Calculated properties

formula  space group  case  method  result
In4HfO8  C2/m  -  PBEsol  lowest ω_opt(Γ) (< 0 if imaginary) 59.66 cm^-1; average high-frequency dielectric constant 4.477; polarization-averaged long-wavelength refractive index 2.116
Ti2Fe5GaB2  P4/mbm  -  r2SCAN  Bader volume averaged over Ti sites 9.2 Å^3; Bader volume averaged over Fe sites 11.8 Å^3; Bader volume averaged over Ga sites 13.1 Å^3; Bader volume averaged over B sites 8.7 Å^3
tetragonal SnNi₇Sb₂  I4/mmm  119Sn nuclear gamma resonance (NGR) spectrum  r2SCAN  isomer shift at Sn nuclei (CaSnO₃ or SnO₂ standard) 1.31 mm/s; tin quadrupole splitting Δ 0.23 mm/s; EFG Vzz (Sn) -2.81 ×10²¹ V/m²; asymmetry parameter of the electric field gradient at Sn 0.00
monoclinic La₄SiBiSe₂  P2/m  -  r2SCAN+rVV10  resistivity × MFP, worst axis 33.4 ×10⁻¹⁶ Ω m²
FeAl6  Cmcm  Co substituting for Al (site 3 of 3), 1 in 24  r2SCAN+rVV10  energy of substitution 0.44 eV
tetragonal Ga₄Pd₃NiLa₂  P4̄m2  -  r2SCAN  real part of the relative permittivity at 633 nm -8.6; Im(ε) at 633 nm 14
Ba5P4  Pnma  -  r2SCAN with spin–orbit coupling  spin splitting ΔEVB 0.00 meV; valence-band spin-splitting coefficient α 0.00 eV Å; magnitude of the conduction-band spin splitting 0.00 meV; spin-splitting parameter α of the conduction band 0.00 eV Å
cubic AuIrNb₆  Pm3̄  -  r2SCAN  volume-specific absorption cross-section σ_abs/V of a small sphere in H₂O (400–700 nm) 9.7 μm²/μm³; volume-specific absorption cross-section σ_abs/V of a small sphere in H₂O (700–1350 nm) 2.8 μm²/μm³